Calculated properties

Task: estimate the GFN1-xTB (tight binding) result for ZrTiSe4 [I-4m2].
Answer: cell volume 279.8 Å³ and number of atoms in the cell 12

Q: What does r2SCAN+rVV10 give for LiIn$_{5}$Se$_{4}$S$_{4}$ [P-42m, No. 111]?
A: The unit-cell volume is 367.2 Å³, the number of formula units Z is 1 and the volume per atom is 26.23 Å³.